We ran PBE on CuBi2O6 [P4_2/mnm] and found that its unit cell volume (Z = 2) is 239.3 Å³.
When Mg2TiGeN4 [Pmn2_1] is calculated with revTPSS, the conventional cell volume is 193.9 Å³, the number of atoms in the cell is 16 and the volume per atom is 12.12 Å³.
We ran r2SCAN on CoNi6N [R-3] and found that its unit cell volume (hexagonal axes) is 244.1 Å³, its number of formula units Z is 3 and its volume per atom is 10.17 Å³.
When Ta4Mo3Ir [Im-3m] is calculated with r2SCAN, the unit cell volume (16 atoms) is 263.0 Å³.